First-principles data

Formula; Symmetry; Theory; Largest lasting moment of a d shell in the paramagnet [μB]; Largest instantaneous moment of a d shell [μB]; Mass enhancement of the quasiparticles
corundum-type Ti2O3; R-3c; PBEsol+DMFT; 0.166; 1.329; 1.352